DFT results

Task: estimate the r²SCAN result for RbCoPu₂S₄ in Cmcm.
Answer: quadrupole coupling size (Co) 13.7 MHz and highest NQR line (Co) 2.84 MHz

Task: estimate the r2SCAN+rVV10 result for Y₈GeAs₃Te₄ in R3̄m.
Answer: quadrupole coupling size (As) 6.63 MHz and highest NQR line (As) 3.80 MHz

Task: estimate the r2SCAN+U+rVV10 result for InTiSnCl₆ in C2.
Answer: quadrupole coupling size (Ti) 29.2 MHz, highest NQR line (Ti) 6.26 MHz, field gradient Vzz (Sn) -7.88 ×10²¹ V/m² and field gradient's asymmetry (Sn) 0.76

Q: What does r²SCAN give for Ca₂Ru₂BP₂ in C2/m?
A: The quadrupole coupling size (Ru) is 51.8 MHz, the highest NQR line (Ru) is 15.5 MHz, the field gradient Vzz (B) is -2.03 ×10²¹ V/m², the field gradient's asymmetry (B) is 0.29, the quadrupole coupling size (B) is 1.99 MHz and the highest NQR line (B) is 1.01 MHz.